DFT results

ordered Cs0.5Rb0.5Cl (No. 123) was studied in QSGW with the vertex, where its band gap by QSGW with the vertex equals 8.58 eV and its least direct gap by QSGW with the vertex equals 8.58 eV.
Within QSGW with the vertex, CsLaO2 (P63/mmc) is found to have a band gap by QSGW with the vertex of 5.83 eV and a least direct gap by QSGW with the vertex of 5.86 eV.